| compound | space group | system | functional | remark | result |
|---|---|---|---|---|---|
| RhYTe | F-43m | n-type carriers | r²SCAN+SOC | The undoped crystal's own electrons and holes change the coefficient by 10 μV/K or more up to 10¹⁸ per cm³ at 600 K and up to 10¹⁹ at 900 K, and the second set's often at heavier doping and lower temperature too. Those values hang on the gap, and on giving electrons and holes the same relaxation time. r2SCAN usually makes a gap too narrow. HSE06 gives these bands a gap of 0.79 eV | thermopower at 900 K for a doping level of 1e+18 cm⁻³ -114 uV/K; thermopower at 900 K for a doping level of 1e+19 cm⁻³ -417 uV/K; thermopower at 900 K for a doping level of 1e+20 cm⁻³ -280 uV/K; thermopower at 900 K for a doping level of 1e+21 cm⁻³ -135 uV/K |
| ErTlSe2 | R-3m | p-type conduction | r²SCAN+SOC | - | thermopower at 900 K for a doping level of 1e+18 cm⁻³ 489 uV/K; thermopower at 900 K for a doping level of 1e+19 cm⁻³ 295 uV/K; thermopower at 900 K for a doping level of 1e+20 cm⁻³ 127 uV/K |
| Be2SrK2F8 | R-3m | p-type conduction | HSE06+SOC | The holes are so heavy that they may hop rather than move in bands, which the calculation assumes | thermopower at 900 K for a doping level of 1e+18 cm⁻³ 924 uV/K; thermopower at 900 K for a doping level of 1e+19 cm⁻³ 726 uV/K; thermopower at 900 K for a doping level of 1e+20 cm⁻³ 528 uV/K; thermopower at 900 K for a doping level of 1e+21 cm⁻³ 331 uV/K |
| PdMgSr3O6 | R-3c | n-type carriers | HSE06+SOC | The electrons are so heavy that they may hop rather than move in bands, which the calculation assumes | thermopower at 900 K for a doping level of 1e+18 cm⁻³ -883 uV/K; thermopower at 900 K for a doping level of 1e+19 cm⁻³ -685 uV/K; thermopower at 900 K for a doping level of 1e+20 cm⁻³ -486 uV/K; thermopower at 900 K for a doping level of 1e+21 cm⁻³ -286 uV/K |
| wurtz-stannite CdAg2SiS4 | - | n-type carriers | HSE06+SOC | - | thermopower at 900 K for a doping level of 1e+18 cm⁻³ -451 uV/K; thermopower at 900 K for a doping level of 1e+19 cm⁻³ -258 uV/K; thermopower at 900 K for a doping level of 1e+20 cm⁻³ -99 uV/K |
| AgPN2 | I-42d | p-type conduction | r²SCAN+SOC | - | thermopower at 900 K for a doping level of 1e+18 cm⁻³ 834 uV/K; thermopower at 900 K for a doping level of 1e+19 cm⁻³ 635 uV/K; thermopower at 900 K for a doping level of 1e+20 cm⁻³ 438 uV/K; thermopower at 900 K for a doping level of 1e+21 cm⁻³ 250 uV/K |
| Sn2SrF6 | C2/c | p-type conduction | r²SCAN+SOC | - | thermopower at 900 K for a doping level of 1e+18 cm⁻³ 780 uV/K; thermopower at 900 K for a doping level of 1e+19 cm⁻³ 582 uV/K; thermopower at 900 K for a doping level of 1e+20 cm⁻³ 383 uV/K; thermopower at 900 K for a doping level of 1e+21 cm⁻³ 182 uV/K |
| NASICON-type AgTi2P3O12 | - | n-type carriers | r²SCAN+SOC | The electrons are so heavy that they may hop rather than move in bands, which the calculation assumes | thermopower at 900 K for a doping level of 1e+18 cm⁻³ -894 uV/K; thermopower at 900 K for a doping level of 1e+19 cm⁻³ -695 uV/K; thermopower at 900 K for a doping level of 1e+20 cm⁻³ -497 uV/K; thermopower at 900 K for a doping level of 1e+21 cm⁻³ -300 uV/K |
| Ta3LaO9 | P21/m | n-type carriers | r²SCAN+SOC | - | thermopower at 900 K for a doping level of 1e+18 cm⁻³ -704 uV/K; thermopower at 900 K for a doping level of 1e+19 cm⁻³ -506 uV/K; thermopower at 900 K for a doping level of 1e+20 cm⁻³ -311 uV/K; thermopower at 900 K for a doping level of 1e+21 cm⁻³ -134 uV/K |
| YScWO6 | P-31c | holes | HSE06+SOC | - | thermopower at 900 K for a doping level of 1e+18 cm⁻³ 882 uV/K; thermopower at 900 K for a doping level of 1e+19 cm⁻³ 683 uV/K; thermopower at 900 K for a doping level of 1e+20 cm⁻³ 485 uV/K; thermopower at 900 K for a doping level of 1e+21 cm⁻³ 286 uV/K |
| arsenopyrite-type RuSbTe | P21/c | electrons | HSE06+SOC | - | thermopower at 900 K for a doping level of 1e+18 cm⁻³ -356 uV/K; thermopower at 900 K for a doping level of 1e+19 cm⁻³ -594 uV/K; thermopower at 900 K for a doping level of 1e+20 cm⁻³ -404 uV/K; thermopower at 900 K for a doping level of 1e+21 cm⁻³ -207 uV/K |
| SrZrAs2O8 | C2/m | n-type carriers | r²SCAN+SOC | - | thermopower at 900 K for a doping level of 1e+18 cm⁻³ -669 uV/K; thermopower at 900 K for a doping level of 1e+19 cm⁻³ -471 uV/K; thermopower at 900 K for a doping level of 1e+20 cm⁻³ -274 uV/K; thermopower at 900 K for a doping level of 1e+21 cm⁻³ -91 uV/K |